PbTlSeBr (R3m) by HSE06 => theoretical band gap 1.39 eV